Computed values

compound & space group & method & unit cell volume [Å³] & number of formula units Z \\
\hline
Mn2Fe2Ni3 & Imm2 & MACE-MPA-0 (machine-learned potential) & 157.4 & 2 \\